{"formula": "NbWMo₂", "sg": "Fm-3m", "xc": "r2SCAN", "wavelength of the dip in reflectivity [nm]": 550, "dip reflectivity R_dip [%]": 53}
{"formula": "CaInNbO5", "sg": "C2/c", "xc": "r2SCAN", "remark": "has imaginary modes; without LO-TO splitting", "highest-frequency Γ mode without LO–TO splitting [cm⁻¹]": 857}
{"formula": "CrI₂", "sg": "Cmc2₁", "xc": "r2SCAN+U+rVV10", "hole effective mass along the b axis [m_e]": 1.2, "effective mass of holes in the c direction [m_e]": 4.6, "a-axis hole mass m_h,a [m_e]": 5.7}
{"formula": "La5Ni2Au5", "sg": "C2/m", "xc": "r2SCAN", "calculated electronic band gap E_g with SOC included [eV]": 0.00}